Computed values

Calculations on iron cobalt silicide (Fe<sub>5</sub>CoSi<sub>2</sub>) (space group No. 115) with PBEsol yield an atomic volume of 11 Å³ per atom.

With r2SCAN, we obtain for KAsF<sub>6</sub> (potassium hexafluoroarsenate(V)) (space group No. 148) a static dielectric constant ε<sub>0</sub> of 5.

With r2SCAN + SOC, we obtain for n-type carriers in BaCdP<sub>2</sub>O<sub>7</sub> (barium cadmium diphosphate) (space group No. 2) a max. power factor/τ (T = 300 K) of 3.3 ×10¹⁰ W/(m K² s), a max. power factor/τ (T = 600 K) of 9.2 ×10¹⁰ W/(m K² s) and a max. power factor/τ (T = 900 K) of 16 ×10¹⁰ W/(m K² s).

Calculations on sodium bismuth magnesium oxide (Na<sub>3</sub>BiMg<sub>2</sub>O<sub>6</sub>) (space group No. 12) with r2SCAN yield a m<sub>e</sub>* at 5° from a of 0.45 m0, a m<sub>e</sub>* along b of 0.46 m0 and an electron effective mass in a direction tilted 5 degrees from the perpendicular to the ab plane of 0.61 m0.

Calculations on intermetallic Pd<sub>2</sub>AlSn (space group No. 14) (-1.6% uniaxial deformation along [001]) with PBEsol yield an electronic density of states near the Fermi level (within about 0.4 eV) of 0.275 states/eV per atom, a strain-induced change in total energy of 1.291 meV atom⁻¹ and a tension-positive uniaxial stress of -1.615 GPa.

Calculations on BF<sub>4</sub>Ga (space group No. 121) with r2SCAN yield a calculated VBM–CBM gap of 5.3 eV.

Calculations on orthorhombic Pb2US4 (space group Pbam, no. 55) with r2SCAN+rVV10 yield a J<sub>s</sub> of 0.13 T.

Calculations on AgCu3Cl4 (space group I-42m) with r2SCAN yield an atomic volume of 21 Å³ per atom.

With r2SCAN, we obtain for intermetallic Sr<sub>6</sub>NiAu<sub>2</sub> (space group No. 148) an avg. Bader charge (Sr) of 1.01 e, an avg. Bader charge (Ni) of -2.33 e and an avg. Bader charge (Au) of -1.87 e.

With HSE06, we obtain for Ag3SnBr2F6 (space group C2/m) a calculated energy gap for one spin direction of 3.19 eV.

Calculations on Br<sub>6</sub>GeTlV (space group No. 149) with r2SCAN+U+rVV10 yield a heat of formation of -0.8 eV atom⁻¹.

Calculations on intermetallic HfPd<sub>6</sub>Zn (space group No. 123) with r2SCAN yield a Zn quadrupolar coupling constant C<sub>Q</sub> (absolute value) of 2.37 MHz and a highest-frequency Zn NQR line of 0.711 MHz.